amorphous P15Se55Te30
functional: r²SCAN with HSE06's shift
remark: a learned potential made the glass
refractive index at 1550 nm: 3.379

amorphous Ge41Sb27S25Te7
functional: r²SCAN with HSE06's shift
remark: a learned potential made the glass
refractive index at 1550 nm: 4.522

amorphous Ge20Sb14Se66
functional: r²SCAN with HSE06's shift
remark: a learned potential made the glass
refractive index at 1550 nm: 2.618

amorphous Te69Sb26Ge5
functional: r²SCAN with HSE06's shift
remark: a learned potential made the glass
refractive index at 1550 nm: 4.916

amorphous Se66Si19Ga15
functional: r²SCAN with HSE06's shift
remark: a learned potential made the glass
refractive index at 1550 nm: 2.231

amorphous Se44Ge35Sb21
functional: r²SCAN with HSE06's shift
remark: a learned potential made the glass
refractive index at 1550 nm: 3.950

amorphous Se57As34In9
functional: r²SCAN with HSE06's shift
remark: a learned potential made the glass
refractive index at 1550 nm: 2.894